Calculated properties

rVV10 gives NO2 (nitrogen dioxide) [No. 2] (remark: doubtful: two programs disagree under rVV10) a conventional cell volume (6 atoms) of 77.90 Å³.